When interstitial H (Hᵢ) in bismuth orthoborate (BiBO₃) in P2₁/c, #14 (in the growth that favours it most) is calculated with r2SCAN with HSE06 band edges, the formation energy with Fermi level at valence band top (charge +1) is -1.23 eV, the formation energy with Fermi level at valence band top (charge 0) is 2.21 eV and the formation energy with Fermi level at valence band top (charge -1) is 4.25 eV.
When I replacing Se (ISe) in 3R-indium monoselenide (site 3a at 0 0 0.28, in the growth that favours it most) is calculated with r2SCAN+rVV10 with HSE06 band edges, the formation energy with Fermi level at valence band top (charge +1) is 0.12 eV, the formation energy with Fermi level at valence band top (charge 0) is 1.25 eV and the formation energy with Fermi level at valence band top (charge -1) is 2.74 eV.
When N on Se's site in PtSnSe in Pca21 (in the growth that favours it most) is calculated with r2SCAN with HSE06 band edges, the formation energy with Fermi level at valence band top (charge +2) is 5.09 eV, the formation energy with Fermi level at valence band top (charge +1) is 4.76 eV, the formation energy with Fermi level at valence band top (charge 0) is 4.30 eV and the formation energy with Fermi level at valence band top (charge -1) is 4.69 eV.
We ran r2SCAN with HSE06 band edges on Si replacing Al (SiAl) in AgAlSeS in Cc, #9 (in the growth that favours it most) and found that its formation energy with Fermi level at valence band top (charge +1) is -0.73 eV and its formation energy with Fermi level at valence band top (charge -1) is 4.13 eV.
We ran r2SCAN with HSE06 band edges on In on Si's site in Ru2HfSi in Fm-3m (in the growth that favours it most) (remark: Its formation energy is below zero at every Fermi level, so either the crystal takes up this defect in bulk, or a competing phase that would limit it isn't listed) and found that its formation energy with Fermi level at valence band top (charge 0) is -0.12 eV and its formation energy with Fermi level at valence band top (charge -1) is -0.12 eV.
When F on O's site in SrTe3O8 in P42/m (site 8k at 0.19 0.59 0.19, in the growth that favours it most) is calculated with r2SCAN with HSE06 band edges, the formation energy with Fermi level at valence band top (charge +1) is -1.31 eV, the formation energy with Fermi level at valence band top (charge 0) is 1.52 eV and the formation energy with Fermi level at valence band top (charge -1) is 3.53 eV.
When a native Lu interstitial (Luᵢ) in strontium lutetium oxide (SrLu₂O₄) in Pnma, #62 (in the growth that favours it most) is calculated with r2SCAN with HSE06 band edges, the formation energy with Fermi level at valence band top (charge +3) is -5.37 eV, the formation energy with Fermi level at valence band top (charge +1) is 3.44 eV and the formation energy with Fermi level at valence band top (charge 0) is 7.98 eV.
When Sn replacing Bi (SnBi) in Bi₆WO₁₂ in R-3, #148 (in the growth that favours it most) is calculated with r2SCAN+rVV10 with HSE06 band edges, the formation energy with Fermi level at valence band top (charge +1) is -0.58 eV and the formation energy with Fermi level at valence band top (charge -1) is 3.69 eV.
We ran r2SCAN with HSE06 band edges on a Bi vacancy defect (VBi) in gamma-BWO (site 4a at 0.02 0.08 0, in the growth that favours it most) and found that its formation energy with Fermi level at valence band top (charge +3) is 2.34 eV, its formation energy with Fermi level at valence band top (charge +2) is 2.21 eV, its formation energy with Fermi level at valence band top (charge +1) is 3.08 eV, its formation energy with Fermi level at valence band top (charge 0) is 4.76 eV, its formation energy with Fermi level at valence band top (charge -1) is 6.26 eV and its formation energy with Fermi level at valence band top (charge -3) is 8.11 eV.
We ran r2SCAN+rVV10 with HSE06 band edges on Y vacancy in Sr2YAlTe5 in Cmc21 (in the growth that favours it most) (remark: further charges may be stable) and found that its formation energy with Fermi level at valence band top (charge +1) is 1.41 eV, its formation energy with Fermi level at valence band top (charge -1) is 2.59 eV, its formation energy with Fermi level at valence band top (charge -2) is 3.47 eV and its formation energy with Fermi level at valence band top (charge -3) is 4.64 eV.
We ran r2SCAN+rVV10 with HSE06 band edges on a Te vacancy defect (VTe) in beta-arsenic(III) telluride in R-3m, #166 (site 6c at 0 0 0.22, in the growth that favours it most) (remark: further charges may be stable) and found that its formation energy with Fermi level at valence band top (charge +2) is 0.21 eV and its formation energy with Fermi level at valence band top (charge 0) is 0.80 eV.
When La replacing Ba (LaBa) in BaTb₂S₄ in Pnma, #62 (in the growth that favours it most) is calculated with r2SCAN+rVV10 with HSE06 band edges, the formation energy with Fermi level at valence band top (charge +1) is -2.22 eV and the formation energy with Fermi level at valence band top (charge 0) is 0.33 eV.